Formula	Space group	System	Theory	Remark	Result	expt.
SrGaTaO₅	No. 15	(001) surface plane	r²SCAN	-	surface energy 1.29 J/m²	-
CsAcO2	R-3m	-	HSE06	-	computed least direct gap 3.76 eV; computed band gap with spin-orbit coupling 3.55 eV; computed least direct gap with spin-orbit coupling 3.55 eV	-
Zr5Si2Te2	Cmce	-	r²SCAN	-	bulk modulus 109 GPa	-
SrTaH7	P21/m	at 12 GPa	r²SCAN	doubtful	electron effective mass 1.82 electron masses	-
Ti₅NiRh₄	No. 123	-	r²SCAN	-	volume 14.5 Å³ per atom	-
Cu₄WO₅	No. 36	-	r²SCAN	-	magnetic moment 0.00 μB per atom	-
amorphous Si58Ca33Zr9 oxide	-	-	r2SCAN+rVV10	a learned potential made the glass	electronic dielectric constant 2.75; static dielectric constant 8.55	-
Sr₂Au₆InAl	No. 12	-	r²SCAN	-	quadrupole coupling size (In) 157 MHz; highest NQR line (In) 24.9 MHz; field gradient Vzz (Al) -1.96 ×10²¹ V/m²; field gradient's asymmetry (Al) 0.68; quadrupole coupling size (Al) 6.94 MHz; highest NQR line (Al) 1.94 MHz	-
MoCo₅	No. 65	-	BLYP	-	density of states within about 0.2 eV of the Fermi level 1.343 states/eV per atom; spin polarisation near the Fermi level -19.51 %; largest spin moment on one atom 0.998 μB	-
B₁₇Si₉Zr₇₄ glass	-	-	r²SCAN	a learned potential made the glass	harmonic heat capacity (100 K) 0.199 J/(g K); harmonic heat capacity (150 K) 0.252 J/(g K); harmonic heat capacity (200 K) 0.282 J/(g K); harmonic heat capacity (250 K) 0.301 J/(g K); harmonic heat capacity (300 K) 0.313 J/(g K); harmonic heat capacity (400 K) 0.326 J/(g K)	-
rock-salt AgBr	Fm-3m	(001) surface, 14.2 Å film	LDA	-	surface ionization energy 5.72 eV	AgBr (Fm-3m): surface ionisation energy 6 eV (photoemission threshold)
KGe₃TaO₉	No. 188	-	r²SCAN	-	mean phonon frequency (K) 86 cm-1; mean phonon frequency (Ge) 304 cm-1; mean phonon frequency (Ta) 178 cm-1; mean phonon frequency (O) 471 cm-1	-
C₁₈H₂₀N₈O₂Pt	No. 2	-	r2SCAN+rVV10	-	energy above hull 191 meV/atom; cohesive energy 4.93 eV/atom; density 2.06 g/cm³; formation energy with spin-orbit coupling -0.115 eV/atom	-
Rb₂PdCr₂Te₄	No. 70	-	r2SCAN+rVV10	-	computed band gap 0.65 eV	-
TlUWO₆	No. 74	-	r2SCAN+U	-	mean Bader basin volume (Tl) 36.2 Å³; mean Bader basin volume (U) 15.5 Å³; mean Bader basin volume (W) 8.5 Å³; mean Bader basin volume (O) 15.7 Å³	-
Ba₂CaCuFe₂F₁₄	No. 15	-	r2SCAN+U	-	elastic constant (C44) 29.3 GPa; elastic constant (C55) 25.0 GPa; elastic constant (C66) 31.3 GPa; elastic constant (C15) -3.0 GPa; elastic constant (C25) -2.7 GPa; elastic constant (C35) 0.9 GPa	-
Li₄MgNi₃O₈	No. 13	-	r2SCAN+U	-	magnetisation 0.17 T	-
ScFeCo₂	No. 166	-	r²SCAN	metallic, and in good metals electrons carry most of the heat	bulk over shear modulus 2.62; longitudinal sound speed 5.75 km/s; transverse sound speed 2.89 km/s; mean sound speed 3.24 km/s; Debye temperature 405 K; minimum lattice thermal conductivity 1.1 W/(m K)	-
MgGaAlO4	P4122	-	r²SCAN	signs depend on the cell's orientation	ions' part of the Pockels coefficient (r41) 0.03 pm/V	-
S₇Sb₁₁Se₈₂ glass	-	-	r2SCAN+rVV10	-	density 4.404 g/cm³; mean bond length 2.431 Å	-
CuZn₂IrO₆	No. 14	-	r2SCAN shifted to the HSE06 gap	-	computed onset above band gap 0.05 eV; onset of direct absorption at 10 per μm 1.46 eV; direct absorption at 589 nm 41 per μm; efficiency of an ideal solar cell 0.5 μm thick by direct absorption 31.5 %	-
Mg₈Rh₂Ir	No. 12	-	r²SCAN	-	interband ε2 (3 eV) 12; interband ε2 (5 eV) 4.8	-
Ti₃PtAl₂C	No. 227	-	r²SCAN	-	quadrupole coupling size (Al) 0.776 MHz; highest NQR line (Al) 0.233 MHz; field gradient Vzz (C) -0.42 ×10²¹ V/m²; field gradient's asymmetry (C) 0.00	-
Ca₂Mg₂As₂O	No. 139	-	HSE06 + spin-orbit coupling	-	undoped conductivity over relaxation time (900 K) 0.00026 ×10¹⁸ per Ω m s	-